Simulation summary

At the r²SCAN level, tetragonal RuGdSi in P4/nmm shows a total spin moment per formula unit of 7.70 μB.

According to r²SCAN+rVV10, Sc3Zr5Si3P5S32Cl2 in P1 has a total spin moment per formula unit of 0.00 μB.

According to r²SCAN, Li8CrS6 in P63cm has a total spin moment per formula unit of 2.00 μB.

At the r²SCAN+rVV10 level, monoclinic Sb4TeSe5 in P2/m shows a total spin moment per formula unit of 0.00 μB.

At the r²SCAN+rVV10 level, Mg3TeSe2 in Cmcm shows a total spin moment per formula unit of 0.00 μB.

At the r²SCAN+SOC level, tetragonal FeHfBC in P4/nmm (remark: not the ground state) shows a total spin moment per formula unit of 1.30 μB.

At the r²SCAN+rVV10 level, tetragonal SeO2 in I4/m shows a total spin moment per formula unit of 0.00 μB.

At the r²SCAN+rVV10 level, CsRb3Fe2O4 in Amm2 (remark: another spin order may be lower) shows a total spin moment per formula unit of 8.0 μB.

According to r²SCAN, tetragonal Pd12Mn3Si in P4/mmm has a total spin moment per formula unit of 14.68 μB.

At the r²SCAN level, tetragonal AuNiFe2N in P4/mmm shows a total spin moment per formula unit of 0.00 μB.

At the r²SCAN level, KFeAs2 in Cm shows a total spin moment per formula unit of 0.00 μB.